DFT results

* monoclinic PbTiAlSnO6 (Pm): MACE-MPA-0 (machine-learned potential) (remark: doubtful: it relaxed to a cell whose proportions differ from the given one's by over 8%) conventional cell volume (10 atoms) 131.5 Å³
* triclinic BeHPO4·5H2O (P1): r²SCAN+rVV10 unit-cell volume 169.8 Å³, number of formula units Z 1
* monoclinic Pb6CdZnSe8 (P2/m): PBE unit-cell volume 449.2 Å³, number of formula units Z 1, volume per atom 28.07 Å³
* rhombohedral Ga4Al2BAs7 (R3m): PBEsol volume of the unit cell (hexagonal axes) 899.6 Å³, number of atoms in the cell 42
* tetragonal gadolinium oxybromide (P4/nmm): SevenNet-0 (machine-learned potential) unit cell volume 124.8 Å³, number of formula units Z 2
* tetragonal YTiIr2Al (I-4m2): HSE06 volume of the conventional unit cell (Z = 2) 183.0 Å³
* orthorhombic RuFeO3 (Amm2): mBEEF (remark: not the ground state; doubtful) unit cell volume (Z = 2) 121.5 Å³
* monoclinic Ru3Se5F2 (P21/c): r²SCAN+rVV10 cell volume V 683.6 Å³, number of atoms in the cell 40, volume per atom 17.09 Å³
* KBr (Pm-3m): rSCAN unit-cell volume (Z = 1) 61.91 Å³
* monoclinic Y3BiO3 (C2/m): PBEsol volume of the conventional unit cell 514.6 Å³, number of formula units Z 4
* tetragonal Fe5Co4Mn (P4/mmm): PBEsol unit cell volume 109.1 Å³, number of formula units Z 1, volume per atom 10.91 Å³
* Li2SrO2 (P-3m1): r²SCAN+rVV10 volume of the unit cell (5 atoms) 59.25 Å³
* monoclinic Fe2Ni3 (C2/m): PBEsol conventional cell volume (Z = 2) 107.2 Å³
* cubic strontium stannate: RPBE cell volume V (Z = 1) 71.21 Å³
* tetragonal Mg2GaSn (I4/mmm): r²SCAN+D3(BJ) volume of the unit cell 164.3 Å³, number of atoms in the cell 8, volume per atom 20.53 Å³
* Cu2InBSe4 (Aem2): r2SCAN volume of the conventional unit cell (Z = 4) 661.5 Å³, volume per atom 20.67 Å³
* orthorhombic iron(III) fluoride (Immm): PBE+U conventional cell volume 323.5 Å³, number of formula units Z 4, volume per atom 20.22 Å³
* orthorhombic Ti5Ga3 (Cmmm): LDA cell volume V (Z = 2) 239.8 Å³
* Ga5NP4 (I-4): PET-OMAD-S (machine-learned potential) unit cell volume (20 atoms) 358.9 Å³, volume per atom 17.95 Å³
* orthorhombic BaCaPb (Pnma): r2SCAN volume of the conventional unit cell 467.1 Å³, number of atoms in the cell 12, volume per atom 38.92 Å³
* tetragonal RbAuC2 (P4/mmm): r2SCAN unit-cell volume (4 atoms) 104.9 Å³
* monoclinic Ag2SbF8 (C2/m): SevenNet-l3i5 (machine-learned potential) unit-cell volume (Z = 2) 365.1 Å³
* 1T-SnSeS: r²SCAN+rVV10 unit cell volume 74.01 Å³, number of formula units Z 1
* monoclinic ScTiSbO6 (P21): r²SCAN+rVV10 unit cell volume 807.1 Å³, number of formula units Z 8, volume per atom 11.21 Å³